Calculated properties

## HfTa2MoC4 in R-3m, #166
r2SCAN results
magnetic moment: 0.00 μB per formula unit

## YAu2Si2 in I4/mmm, #139
r2SCAN results
magnetic moment: 0.00 μB per formula unit

## C10H6Br2CuI4N2 in P-1, #2
r2SCAN+D3(BJ) results
magnetic moment: 1.0 μB per formula unit

## Fe6Ga2B in P-62m, #189
r2SCAN results
magnetic moment: 15.00 μB per formula unit

## ZnBe3Se4 in P3m1
HSE06 results
magnetic moment: 0.00 μB per formula unit

## BaPd2Si2 in I4/mmm, #139
r2SCAN results
magnetic moment: 0.00 μB per formula unit

## Cs8Zr4Ti12O35Te in P1, #1
r2SCAN results
magnetic moment: 0.00 μB per formula unit

## BaNd5Te8 in I-4
r2SCAN+rVV10 results
remark: 4f moments left out
magnetic moment: 0.00 μB per formula unit